Compound & Symmetry & Method & Calculated E$_{g}$ [eV] \\
\hline
Ge3 Li7 Zn5 & Fmm2 & r²SCAN & 0.0 \\